DFT results

KSn₂P₂ (#166) by r²SCAN+rVV10 → daylight transmission at 10 nm thickness 40 %, hyperbolic bandwidth 0.22 eV, average interband ε₂ between 800 and 2500 nm 5.2
Ag₅SiS₄ (#59) by DFT (r2SCAN) → daylight transmission at 10 nm thickness 71 %, hyperbolic bandwidth 0.55 eV, average interband ε₂ between 800 and 2500 nm 0.82
Sr2ScS3 (P-3m1) by DFT (r2SCAN) → daylight transmission at 10 nm thickness 94 %, hyperbolic bandwidth 0.54 eV, average interband ε₂ between 800 and 2500 nm 5.5
LaTh₃N₄ (#65) by DFT (r2SCAN) → daylight transmission at 10 nm thickness 84 %, hyperbolic bandwidth 0.00 eV, average interband ε₂ between 800 and 2500 nm 7.7
Ba2PdO2F2 (I4/mmm) by DFT (r2SCAN) → daylight transmission at 10 nm thickness 92 %, hyperbolic bandwidth 0.66 eV, average interband ε₂ between 800 and 2500 nm 0.78
Y5ScSe6 (C2/m) by DFT (r2SCAN) → daylight transmission at 10 nm thickness 76 %, hyperbolic bandwidth 0.00 eV, average interband ε₂ between 800 and 2500 nm 3.7
MgZrAs₂ (#166) by DFT (r2SCAN) → daylight transmission at 10 nm thickness 48 %, hyperbolic bandwidth 0.00 eV, average interband ε₂ between 800 and 2500 nm 11
Sc₂Zr₃NbN₆ (#12) by DFT (r2SCAN) → daylight transmission at 10 nm thickness 63 %, hyperbolic bandwidth 0.25 eV, average interband ε₂ between 800 and 2500 nm 43
Sr2Sn2As2P (C2/m) by r²SCAN+rVV10 → daylight transmission at 10 nm thickness 42 %, hyperbolic bandwidth 0.34 eV, average interband ε₂ between 800 and 2500 nm 4.1
Cs₂Au₃H₆ (#12) by DFT (r2SCAN) → daylight transmission at 10 nm thickness 89 %, hyperbolic bandwidth 1.14 eV, average interband ε₂ between 800 and 2500 nm 0.02
SrPdCuSi2 (I-4m2) by DFT (r2SCAN) → daylight transmission at 10 nm thickness 48 %, hyperbolic bandwidth 0.00 eV, average interband ε₂ between 800 and 2500 nm 19
SrAuGe (#194) by DFT (r2SCAN) → daylight transmission at 10 nm thickness 36 %, hyperbolic bandwidth 0.24 eV, average interband ε₂ between 800 and 2500 nm 9.6
TlMo₃Se₃ (#176) by r²SCAN+rVV10 → daylight transmission at 10 nm thickness 26 %, hyperbolic bandwidth 0.37 eV, average interband ε₂ between 800 and 2500 nm 0.86
BaGaSbF (#129) by r²SCAN+rVV10 → daylight transmission at 10 nm thickness 40 %, hyperbolic bandwidth 0.87 eV, average interband ε₂ between 800 and 2500 nm 0.46
quicksilver (#65) by DFT (r2SCAN) → daylight transmission at 10 nm thickness 17 %, hyperbolic bandwidth 0.17 eV, average interband ε₂ between 800 and 2500 nm 0.01
MgHf3Zr4N8 (R-3m) by DFT (r2SCAN) → daylight transmission at 10 nm thickness 72 %, hyperbolic bandwidth 0.00 eV, average interband ε₂ between 800 and 2500 nm 21
ScTi₂NbN₄ (#10) by DFT (r2SCAN) → daylight transmission at 10 nm thickness 67 %, hyperbolic bandwidth 0.00 eV, average interband ε₂ between 800 and 2500 nm 24
ordered NiSe₀.₅S₀.₅ (#35) by DFT (r2SCAN) → daylight transmission at 10 nm thickness 49 %, hyperbolic bandwidth 0.00 eV, average interband ε₂ between 800 and 2500 nm 26
ordered CuTe₀.₅Se₀.₂₅S₀.₂₅ (#121) by DFT (r2SCAN) → daylight transmission at 10 nm thickness 85 %, hyperbolic bandwidth 0.00 eV, average interband ε₂ between 800 and 2500 nm 24
SbTeSe₃ (#11) by r²SCAN+rVV10 → daylight transmission at 10 nm thickness 29 %, hyperbolic bandwidth 0.71 eV, average interband ε₂ between 800 and 2500 nm 1.4
Sr₂Ag₃AuZn₄ (#115) by DFT (r2SCAN) → daylight transmission at 10 nm thickness 33 %, hyperbolic bandwidth 0.00 eV, average interband ε₂ between 800 and 2500 nm 35
SrC₈ (#191) by DFT (r2SCAN) → daylight transmission at 10 nm thickness 80 %, hyperbolic bandwidth 1.07 eV, average interband ε₂ between 800 and 2500 nm 7.7
Sr2YSe3 (P-3m1) by r²SCAN+rVV10 → daylight transmission at 10 nm thickness 93 %, hyperbolic bandwidth 0.50 eV, average interband ε₂ between 800 and 2500 nm 5.8
Rb₃Sr(BO₃)₂ (#164) by DFT (r2SCAN) → daylight transmission at 10 nm thickness 99 %, hyperbolic bandwidth 0.13 eV, average interband ε₂ between 800 and 2500 nm 1.0